Simulation summary

According to DFT-r2SCAN, Cu3Si in Imm2 has a σ_abs/V for a small spherical nanoparticle in water at λ = 400–700 nm of 15 μm²/μm³ and a σ_abs/V for a small spherical nanoparticle in water at λ = 700–1350 nm of 4.9 μm²/μm³. According to DFT-r2SCAN, InLaCa in P63/mmc has a σ_abs/V for a small spherical nanoparticle in water at λ = 400–700 nm of 21 μm²/μm³ and a σ_abs/V for a small spherical nanoparticle in water at λ = 700–1350 nm of 4.3 μm²/μm³. According to DFT-r2SCAN, Pd2YSb in Fm-3m has a σ_abs/V for a small spherical nanoparticle in water at λ = 400–700 nm of 21 μm²/μm³ and a σ_abs/V for a small spherical nanoparticle in water at λ = 700–1350 nm of 4.1 μm²/μm³. At the DFT-r2SCAN level, ScPtAl2 in Cmcm shows a σ_abs/V for a small spherical nanoparticle in water at λ = 400–700 nm of 18 μm²/μm³ and a σ_abs/V for a small spherical nanoparticle in water at λ = 700–1350 nm of 5.0 μm²/μm³. According to r²SCAN+rVV10, Bi2Sc3Te in C2/m has a σ_abs/V for a small spherical nanoparticle in water at λ = 400–700 nm of 12 μm²/μm³ and a σ_abs/V for a small spherical nanoparticle in water at λ = 700–1350 nm of 6.4 μm²/μm³. At the DFT-r2SCAN level, ZnIr6Ru in P4/mmm shows a σ_abs/V for a small spherical nanoparticle in water at λ = 400–700 nm of 7.4 μm²/μm³ and a σ_abs/V for a small spherical nanoparticle in water at λ = 700–1350 nm of 1.7 μm²/μm³. According to DFT-r2SCAN, Sc5MgRu6 in Immm has a σ_abs/V for a small spherical nanoparticle in water at λ = 400–700 nm of 20 μm²/μm³ and a σ_abs/V for a small spherical nanoparticle in water at λ = 700–1350 nm of 4.5 μm²/μm³. At the DFT-r2SCAN level, Ga4AuRh3La2 in P-4m2 shows a σ_abs/V for a small spherical nanoparticle in water at λ = 400–700 nm of 20 μm²/μm³ and a σ_abs/V for a small spherical nanoparticle in water at λ = 700–1350 nm of 6.5 μm²/μm³. According to DFT-r2SCAN, Cu2Mg3Sr2 in C2/m has a σ_abs/V for a small spherical nanoparticle in water at λ = 400–700 nm of 28 μm²/μm³ and a σ_abs/V for a small spherical nanoparticle in water at λ = 700–1350 nm of 4.9 μm²/μm³. At the DFT-r2SCAN level, Pt2Ca2O7 in Fd-3m shows a σ_abs/V for a small spherical nanoparticle in water at λ = 400–700 nm of 3.3 μm²/μm³ and a σ_abs/V for a small spherical nanoparticle in water at λ = 700–1350 nm of 15 μm²/μm³. According to DFT-r2SCAN, La8Mg2In in C2/m has a σ_abs/V for a small spherical nanoparticle in water at λ = 400–700 nm of 17 μm²/μm³ and a σ_abs/V for a small spherical nanoparticle in water at λ = 700–1350 nm of 4.1 μm²/μm³. At the r²SCAN+rVV10 level, BaBiAs in P21/m shows a σ_abs/V for a small spherical nanoparticle in water at λ = 400–700 nm of 23 μm²/μm³ and a σ_abs/V for a small spherical nanoparticle in water at λ = 700–1350 nm of 2.9 μm²/μm³. At the DFT-r2SCAN level, Ti4GeSiC2 in P-6m2 shows a σ_abs/V for a small spherical nanoparticle in water at λ = 400–700 nm of 12 μm²/μm³ and a σ_abs/V for a small spherical nanoparticle in water at λ = 700–1350 nm of 6.4 μm²/μm³. According to DFT-r2SCAN, Zn6Sc2La in P6/mmm has a σ_abs/V for a small spherical nanoparticle in water at λ = 400–700 nm of 20 μm²/μm³ and a σ_abs/V for a small spherical nanoparticle in water at λ = 700–1350 nm of 5.4 μm²/μm³. According to DFT-r2SCAN, Ta4GeP in P4/mcc has a σ_abs/V for a small spherical nanoparticle in water at λ = 400–700 nm of 11 μm²/μm³ and a σ_abs/V for a small spherical nanoparticle in water at λ = 700–1350 nm of 5.0 μm²/μm³. At the DFT-r2SCAN level, Ga5Cu2Ba in Immm shows a σ_abs/V for a small spherical nanoparticle in water at λ = 400–700 nm of 11 μm²/μm³ and a σ_abs/V for a small spherical nanoparticle in water at λ = 700–1350 nm of 3.7 μm²/μm³. At the DFT-r2SCAN level, AgPd14Nb in P4/mmm shows a σ_abs/V for a small spherical nanoparticle in water at λ = 400–700 nm of 14 μm²/μm³ and a σ_abs/V for a small spherical nanoparticle in water at λ = 700–1350 nm of 3.0 μm²/μm³. At the DFT-r2SCAN level, Ag2PdMg3Y3 in P-62m shows a σ_abs/V for a small spherical nanoparticle in water at λ = 400–700 nm of 29 μm²/μm³ and a σ_abs/V for a small spherical nanoparticle in water at λ = 700–1350 nm of 5.9 μm²/μm³. At the DFT-r2SCAN level, ordered SrSn0.5Si0.5 in Amm2 shows a σ_abs/V for a small spherical nanoparticle in water at λ = 400–700 nm of 9.9 μm²/μm³ and a σ_abs/V for a small spherical nanoparticle in water at λ = 700–1350 nm of 5.6 μm²/μm³. According to DFT-r2SCAN, WMo5 in C2/m has a σ_abs/V for a small spherical nanoparticle in water at λ = 400–700 nm of 8.9 μm²/μm³ and a σ_abs/V for a small spherical nanoparticle in water at λ = 700–1350 nm of 4.8 μm²/μm³. According to DFT-r2SCAN, GaCuTi4C2 in P-6m2 has a σ_abs/V for a small spherical nanoparticle in water at λ = 400–700 nm of 13 μm²/μm³ and a σ_abs/V for a small spherical nanoparticle in water at λ = 700–1350 nm of 6.6 μm²/μm³. At the DFT-r2SCAN level, AgCu5Pd2 in I4/mmm shows a σ_abs/V for a small spherical nanoparticle in water at λ = 400–700 nm of 22 μm²/μm³ and a σ_abs/V for a small spherical nanoparticle in water at λ = 700–1350 nm of 5.0 μm²/μm³. According to DFT-r2SCAN, SnCuPdSc in F-43m has a σ_abs/V for a small spherical nanoparticle in water at λ = 400–700 nm of 17 μm²/μm³ and a σ_abs/V for a small spherical nanoparticle in water at λ = 700–1350 nm of 4.1 μm²/μm³. At the DFT-r2SCAN level, CuZr2GeSi3 in Cmcm shows a σ_abs/V for a small spherical nanoparticle in water at λ = 400–700 nm of 11 μm²/μm³ and a σ_abs/V for a small spherical nanoparticle in water at λ = 700–1350 nm of 4.2 μm²/μm³. At the DFT-r2SCAN level, ZnAgCa3 in P21/m shows a σ_abs/V for a small spherical nanoparticle in water at λ = 400–700 nm of 57 μm²/μm³ and a σ_abs/V for a small spherical nanoparticle in water at λ = 700–1350 nm of 4.3 μm²/μm³. According to DFT-r2SCAN, IrMg5 in C2/m has a σ_abs/V for a small spherical nanoparticle in water at λ = 400–700 nm of 14 μm²/μm³ and a σ_abs/V for a small spherical nanoparticle in water at λ = 700–1350 nm of 4.0 μm²/μm³. At the r²SCAN+rVV10 level, YLa3Ca3S8 in R-3m shows a σ_abs/V for a small spherical nanoparticle in water at λ = 400–700 nm of 3.4 μm²/μm³ and a σ_abs/V for a small spherical nanoparticle in water at λ = 700–1350 nm of 21 μm²/μm³. At the DFT-r2SCAN level, ScZrIn in P63/mmc shows a σ_abs/V for a small spherical nanoparticle in water at λ = 400–700 nm of 16 μm²/μm³ and a σ_abs/V for a small spherical nanoparticle in water at λ = 700–1350 nm of 5.2 μm²/μm³. According to DFT-r2SCAN, Zr2GeAs in R-3m has a σ_abs/V for a small spherical nanoparticle in water at λ = 400–700 nm of 13 μm²/μm³ and a σ_abs/V for a small spherical nanoparticle in water at λ = 700–1350 nm of 7.8 μm²/μm³. According to DFT-r2SCAN, Rh2LaSbP in P4/nmm has a σ_abs/V for a small spherical nanoparticle in water at λ = 400–700 nm of 16 μm²/μm³ and a σ_abs/V for a small spherical nanoparticle in water at λ = 700–1350 nm of 6.3 μm²/μm³. At the DFT-r2SCAN level, AlBiAsO6 in P-31c shows a σ_abs/V for a small spherical nanoparticle in water at λ = 400–700 nm of 16 μm²/μm³ and a σ_abs/V for a small spherical nanoparticle in water at λ = 700–1350 nm of 13 μm²/μm³. At the r²SCAN+rVV10 level, Ni2TaTe2Se in P21/m shows a σ_abs/V for a small spherical nanoparticle in water at λ = 400–700 nm of 12 μm²/μm³ and a σ_abs/V for a small spherical nanoparticle in water at λ = 700–1350 nm of 5.3 μm²/μm³.